Computed values

tetragonal CeCu2Sn2 [P4/nmm]; r2SCAN; cell volume 211.2 Å³; number of atoms in the cell 10
MgCoO2 [Pmn21]; PBEsol; volume of the unit cell (Z = 2) 92.54 Å³; volume per atom 11.57 Å³